| Crystal | Symmetry | Method | Remark | Result |
|---|---|---|---|---|
| KNbO3 | P4mm | GGA-PBEsol | - | unit-cell volume 64.08 Å³; number of formula units Z 1; volume per atom 12.82 Å³ |
| CsKGa2S4 | I422 | PET-OMAD-S (machine-learned potential) | - | unit-cell volume 399.7 Å³; number of atoms in the cell 16 |
| SrAuBi2 | Cmcm | r2SCAN+rVV10 | - | unit-cell volume (Z = 8) 965.8 Å³ |
| W2Te3 | P-1 | r2SCAN+rVV10 | - | unit-cell volume 798.9 Å³; number of atoms in the cell 30 |
| IrGaGe | Cm | r²SCAN | - | unit-cell volume (Z = 4) 198.2 Å³ |
| Tl3AsTe3 | R3m | GGA-PBEsol | - | unit-cell volume (hexagonal axes, Z = 3) 671.9 Å³ |
| ZnPtSb | F-43m | rSCAN | - | unit-cell volume 237.6 Å³; number of formula units Z 4 |
| NiRu | P4/mmm | GGA-PBEsol | - | unit-cell volume (2 atoms) 23.83 Å³; volume per atom 11.91 Å³ |
| Al2NP | P-4m2 | DFT-LDA | - | unit-cell volume 114.6 Å³; number of formula units Z 2 |
| NbV2W9 | Immm | GGA-PBEsol | - | unit-cell volume (24 atoms) 368.5 Å³ |
| Ti2Cu3 | I4/mmm | DFT-LDA | doubtful | unit-cell volume (10 atoms) 129.0 Å³ |
| C17H17N3 | P-1 | r2SCAN+rVV10 | - | unit-cell volume 666.0 Å³; number of atoms in the cell 74 |
| CaCrMnP2 | I-4m2 | TM | - | unit-cell volume (Z = 2) 148.5 Å³; volume per atom 14.85 Å³ |
| WSn2Se6 | P-6m2 | rev-vdW-DF2 | - | unit-cell volume (Z = 1) 222.9 Å³; volume per atom 24.77 Å³ |
| ordered Sr0.2Ca0.8O | C2/m | r²SCAN | - | unit-cell volume (20 atoms) 289.2 Å³ |
| Hf2Nb3N4 | P-3m1 | r²SCAN | - | unit-cell volume 108.7 Å³; number of atoms in the cell 9; volume per atom 12.08 Å³ |
| Cd3Zn2Te3Se2 | Cm | Stillinger-Weber (force field) | - | unit-cell volume 582.2 Å³; number of atoms in the cell 20; volume per atom 29.11 Å³ |
| Li3Zn4GaAl2Si10S10 | C2/m | r2SCAN+rVV10 | - | unit-cell volume 2377 Å³; number of formula units Z 4; volume per atom 19.81 Å³ |
| Na6Mg(SO4)4 | C2 | r2SCAN+rVV10 | - | unit-cell volume (54 atoms) 650.7 Å³; volume per atom 12.05 Å³ |
| Pd4SiGe3 | Pm | DFT-LDA | - | unit-cell volume 122.1 Å³; number of formula units Z 1 |
| ordered YTe0.5Se0.5 | R3m | r2SCAN+rVV10 | - | unit-cell volume (hexagonal axes) 315.1 Å³; number of atoms in the cell 12; volume per atom 26.26 Å³ |
| RuRh2In3 | P4/mmm | PET-MAD-S 1.6 (machine-learned potential) | - | unit-cell volume 98.76 Å³; number of atoms in the cell 6 |
| Mg6GaSn | P4/mmm | DFT-LDA | - | unit-cell volume (8 atoms) 167.7 Å³; volume per atom 20.96 Å³ |
| Mg2HfC2 | P-3m1 | r2SCAN+rVV10 | - | unit-cell volume 64.60 Å³; number of atoms in the cell 5 |
| Hf3Ti3CoSeS | P-6 | PET-OMAD-S (machine-learned potential) | - | unit-cell volume 143.6 Å³; number of atoms in the cell 9 |
| ErHg | Pm-3m | r²SCAN | - | unit-cell volume (Z = 1) 48.78 Å³; volume per atom 24.39 Å³ |
| Co3PtAl4 | P4/mmm | r²SCAN | - | unit-cell volume (8 atoms) 97.92 Å³ |
| Ti5WGe2Si2 | Cmmm | PET-OMat-S (machine-learned potential) | - | unit-cell volume 311.5 Å³; number of formula units Z 2 |
| Nb3Al3C5 | P63/mmc | r²SCAN | - | unit-cell volume (22 atoms) 246.0 Å³; volume per atom 11.18 Å³ |
| Nb3VO6 | P6322 | MACE-MPA-0 (machine-learned potential) | - | unit-cell volume 246.2 Å³; number of formula units Z 2 |
| Nb6MoPt | Pm-3 | BLYP | - | unit-cell volume 146.8 Å³; number of formula units Z 1 |
| BaTiF5 | C2/c | r2SCAN+U | - | unit-cell volume (Z = 4) 520.2 Å³; volume per atom 18.58 Å³ |